Calculated properties

| Formula | Space group | System | Method | Remark | Result |
|---|---|---|---|---|---|
| NaZnP | #129 | P_i center, growth conditions most conducive to defect formation | r2SCAN with HSE06 band edges | - | defect formation energy of the +2 charge state for E_F at the valence band edge 1.99 eV; defect formation energy of the +1 charge state for E_F at the valence band edge 1.84 eV; defect formation energy of the 0 charge state for E_F at the valence band edge 3.03 eV; defect formation energy of the -1 charge state for E_F at the valence band edge 3.23 eV |
| CuMg2GaS4 | #121 | Va_Ga center, growth conditions most conducive to defect formation | r2SCAN with HSE06 band edges | - | defect formation energy of the -3 charge state for E_F at the valence band edge 7.84 eV |
| grossular (Ca3Al2Si3O12) | - | B_Si center, growth conditions most conducive to defect formation | r2SCAN with HSE06 band edges | further charges may be stable | defect formation energy of the +1 charge state for E_F at the valence band edge 1.37 eV; defect formation energy of the 0 charge state for E_F at the valence band edge 2.58 eV; defect formation energy of the -1 charge state for E_F at the valence band edge 4.46 eV |
| ternary skutterudite Ge3Ir2S3 | - | Se_S center, 18f site at (0.05, 0.6, 0.1), most favorable growth conditions for the defect | r2SCAN with HSE06 band edges | - | defect formation energy of the 0 charge state for E_F at the valence band edge 0.10 eV; defect formation energy of the -2 charge state for E_F at the valence band edge 3.29 eV |
| Mg3HgO4 | Cmmm | interstitial Hg, in equilibrium with the phases into which the crystal would decompose | r2SCAN with HSE06 band edges | further charges may be stable | defect formation energy of the +2 charge state for E_F at the valence band edge 3.67 eV |
| black phosphorus | #64 | S_P center, growth conditions most conducive to defect formation | r2SCAN+rVV10 with HSE06 band edges | - | defect formation energy of the +1 charge state for E_F at the valence band edge 1.38 eV; defect formation energy of the 0 charge state for E_F at the valence band edge 1.39 eV; defect formation energy of the -1 charge state for E_F at the valence band edge 1.79 eV |
| Cd4BeS5 | I-4 | interstitial H, in the growth that favours it most | r2SCAN with HSE06 band edges | - | defect formation energy of the +1 charge state for E_F at the valence band edge 0.15 eV; defect formation energy of the -1 charge state for E_F at the valence band edge 4.23 eV |
| rhodium(III) oxide(II) | - | Va_Rh center, growth conditions most conducive to defect formation | r2SCAN with HSE06 band edges | - | defect formation energy of the -3 charge state for E_F at the valence band edge 6.51 eV |
| tungsten dichloride dioxide | #26 | H_i center, growth conditions most conducive to defect formation | r2SCAN+rVV10 with HSE06 band edges | further charges may be stable | defect formation energy of the +1 charge state for E_F at the valence band edge -1.74 eV; defect formation energy of the 0 charge state for E_F at the valence band edge 0.47 eV |
| Ag2CdGeS4 | Pmn21 | Li on Cd's site, in the growth that favours it most | r2SCAN with HSE06 band edges | - | defect formation energy of the 0 charge state for E_F at the valence band edge 0.76 eV; defect formation energy of the -1 charge state for E_F at the valence band edge 0.87 eV |
| HgBeS2 | Pna21 | interstitial Be, in the growth that favours it most | r2SCAN with HSE06 band edges | - | defect formation energy of the +2 charge state for E_F at the valence band edge -0.51 eV; defect formation energy of the 0 charge state for E_F at the valence band edge 3.36 eV |
| 21R-silicon carbide | - | Al_Si center, 3a (0, 0, 0.24), allowed μ_i giving the lowest defect ΔH_f | r2SCAN with HSE06 band edges | further charges may be stable | defect formation energy of the -1 charge state for E_F at the valence band edge 2.16 eV |
| Ca3InP3 | #62 | Cr_In center, growth conditions most conducive to defect formation | r2SCAN with HSE06 band edges | - | defect formation energy of the +3 charge state for E_F at the valence band edge 0.67 eV; defect formation energy of the +2 charge state for E_F at the valence band edge 0.09 eV; defect formation energy of the +1 charge state for E_F at the valence band edge -0.10 eV; defect formation energy of the 0 charge state for E_F at the valence band edge 0.41 eV; defect formation energy of the -1 charge state for E_F at the valence band edge 1.24 eV; defect formation energy of the -2 charge state for E_F at the valence band edge 2.61 eV |
| ScGa7N8 | #8 | Si_Ga center, 4b site (0.25, 0.25, 0.5), under growth conditions most favorable to the defect | r2SCAN with HSE06 band edges | - | defect formation energy of the +1 charge state for E_F at the valence band edge -2.44 eV; defect formation energy of the 0 charge state for E_F at the valence band edge 0.92 eV |
| wurtzite beryllium telluride | - | F_Te center, growth conditions most conducive to defect formation | r2SCAN with HSE06 band edges | - | defect formation energy of the +1 charge state for E_F at the valence band edge 1.65 eV; defect formation energy of the 0 charge state for E_F at the valence band edge 3.44 eV; defect formation energy of the -1 charge state for E_F at the valence band edge 5.28 eV |
| magnesium oxide | - | Zn_Mg center, growth conditions most conducive to defect formation | r2SCAN with HSE06 band edges | - | defect formation energy of the +1 charge state for E_F at the valence band edge -0.66 eV; defect formation energy of the 0 charge state for E_F at the valence band edge 0.27 eV; defect formation energy of the -1 charge state for E_F at the valence band edge 7.38 eV |
| AgMg2InSe4 | #121 | Va_In center, growth conditions most conducive to defect formation | r2SCAN+rVV10 with HSE06 band edges | further charges may be stable | defect formation energy of the -3 charge state for E_F at the valence band edge 7.53 eV |
| BaP4Te2 | #62 | S_P center, Wyckoff position 4c at (0.1, 0.25, 0.67), growth conditions giving the defect its lowest formation energy | r2SCAN+rVV10 with HSE06 band edges | further charges may be stable | defect formation energy of the +1 charge state for E_F at the valence band edge 0.46 eV; defect formation energy of the 0 charge state for E_F at the valence band edge 1.50 eV; defect formation energy of the -1 charge state for E_F at the valence band edge 2.35 eV |
| calcium ferrite-type magnesium aluminate | - | H_i center, growth conditions most conducive to defect formation | r2SCAN with HSE06 band edges | - | defect formation energy of the +1 charge state for E_F at the valence band edge -0.92 eV; defect formation energy of the 0 charge state for E_F at the valence band edge 4.42 eV; defect formation energy of the -1 charge state for E_F at the valence band edge 8.53 eV |
| Zn2TaN3 | Cmc21 | W on Ta's site, in equilibrium with the phases into which the crystal would decompose | r2SCAN with HSE06 band edges | - | defect formation energy of the 0 charge state for E_F at the valence band edge 1.39 eV; defect formation energy of the -1 charge state for E_F at the valence band edge 4.54 eV |
| Ga2TeS2 | #109 | Va_S center, growth conditions most conducive to defect formation | r2SCAN+rVV10 with HSE06 band edges | - | defect formation energy of the +2 charge state for E_F at the valence band edge 0.74 eV; defect formation energy of the 0 charge state for E_F at the valence band edge 1.63 eV; defect formation energy of the -1 charge state for E_F at the valence band edge 3.59 eV; defect formation energy of the -2 charge state for E_F at the valence band edge 5.72 eV; defect formation energy of the -3 charge state for E_F at the valence band edge 9.12 eV; defect formation energy of the -4 charge state for E_F at the valence band edge 12.29 eV |
| MgZnSe2 | P-4m2 | Fe on Mg's site, in the growth that favours it most | r2SCAN+rVV10 with HSE06 band edges | - | defect formation energy of the +2 charge state for E_F at the valence band edge -0.12 eV; defect formation energy of the +1 charge state for E_F at the valence band edge -0.80 eV; defect formation energy of the 0 charge state for E_F at the valence band edge 0.26 eV; defect formation energy of the -1 charge state for E_F at the valence band edge 3.14 eV |
| HZO | #4 | P_O center, 2a (0.43, 0.14, 0.37), allowed μ_i giving the lowest defect ΔH_f | r2SCAN with HSE06 band edges | further charges may be stable | defect formation energy of the +3 charge state for E_F at the valence band edge -4.32 eV; defect formation energy of the +2 charge state for E_F at the valence band edge -1.21 eV; defect formation energy of the +1 charge state for E_F at the valence band edge 1.18 eV; defect formation energy of the 0 charge state for E_F at the valence band edge 4.48 eV; defect formation energy of the -1 charge state for E_F at the valence band edge 7.59 eV |
| wurtzite magnesium telluride | - | Al_Mg center, growth conditions most conducive to defect formation | r2SCAN+rVV10 with HSE06 band edges | - | defect formation energy of the +1 charge state for E_F at the valence band edge -1.43 eV; defect formation energy of the -1 charge state for E_F at the valence band edge 4.06 eV; defect formation energy of the -2 charge state for E_F at the valence band edge 8.12 eV |
| barium yttrium tantalate | #225 | Va_O center, growth conditions most conducive to defect formation | r2SCAN with HSE06 band edges | further charges may be stable; The perfect crystal gains by a distortion that a defect or a carrier set off in another calculation, so it is probably unstable at 0 K, and these numbers are for the undistorted form | defect formation energy of the +2 charge state for E_F at the valence band edge -6.17 eV; defect formation energy of the +1 charge state for E_F at the valence band edge -2.83 eV; defect formation energy of the 0 charge state for E_F at the valence band edge 1.35 eV |
| Cu2GaAlSe4 | #121 | Ga_Cu center, growth conditions most conducive to defect formation | r2SCAN with HSE06 band edges | further charges may be stable | defect formation energy of the +2 charge state for E_F at the valence band edge -0.19 eV; defect formation energy of the 0 charge state for E_F at the valence band edge 1.89 eV |
| α-NaFeO2-type SrHfN2 | - | H_i center, growth conditions most conducive to defect formation | r2SCAN with HSE06 band edges | - | defect formation energy of the +1 charge state for E_F at the valence band edge 0.01 eV; defect formation energy of the 0 charge state for E_F at the valence band edge 1.20 eV; defect formation energy of the -1 charge state for E_F at the valence band edge 3.00 eV |
| Pb2CuO(PO4)(SO4) | P21/m | O vacancy, site 2e at 0.11 0.25 0.58, in equilibrium with the phases into which the crystal would decompose | r2SCAN with HSE06 band edges | further charges may be stable | defect formation energy of the +2 charge state for E_F at the valence band edge -1.06 eV |
| Li6NBr3 | #73 | Mg_Li center, 16f site at (0.18, 0.14, 0.69), most favorable growth conditions for the defect | r2SCAN with HSE06 band edges | - | defect formation energy of the +1 charge state for E_F at the valence band edge -0.92 eV |
| CaSi(BO3)2 | #148 | Ho_Ca center, growth conditions most conducive to defect formation | r2SCAN with HSE06 band edges | - | defect formation energy of the +1 charge state for E_F at the valence band edge -3.73 eV; defect formation energy of the 0 charge state for E_F at the valence band edge 2.97 eV; defect formation energy of the -1 charge state for E_F at the valence band edge 9.75 eV; defect formation energy of the -2 charge state for E_F at the valence band edge 16.99 eV; defect formation energy of the -3 charge state for E_F at the valence band edge 24.39 eV |
| cotunnite hafnium oxide | #62 | Li_i center, growth conditions most conducive to defect formation | r2SCAN with HSE06 band edges | - | defect formation energy of the +1 charge state for E_F at the valence band edge -0.66 eV; defect formation energy of the 0 charge state for E_F at the valence band edge 4.30 eV |
| Sr2ScGaO5 | #46 | Mg_Sc center, growth conditions most conducive to defect formation | r2SCAN with HSE06 band edges | further charges may be stable | defect formation energy of the +1 charge state for E_F at the valence band edge 1.06 eV; defect formation energy of the -1 charge state for E_F at the valence band edge 1.90 eV |